Computed values

| compound | space group | theory | theoretical gap of one spin [eV] |
|---|---|---|---|
| SrSc3(BO3)4 | R32 | HSE06 hybrid DFT | 6.72 |
| Cr1 Mg6 Mn1 O8 | P4/mmm, no. 123 | HSE06 hybrid DFT | 6.16 |
| F9 K3 Na1 Zn2 | P-3m1, no. 164 | HSE06 hybrid DFT | 8.08 |
| Cs2 Cu3 F12 Fe1 | C2/m, no. 12 | HSE06 hybrid DFT | 4.06 |
| La4 O30 Si4 Ti9 | C2/m, no. 12 | HSE06 hybrid DFT | 4.63 |
| P4 Rb6 V1 | P6_3mc, no. 186 | HSE06 hybrid DFT | 1.36 |
| Ir1 K2 O6 Tl2 | C2/m, no. 12 | HSE06 hybrid DFT | 1.70 |
| K4LiPa3Te8 | R-3m | HSE06 hybrid DFT | 2.30 |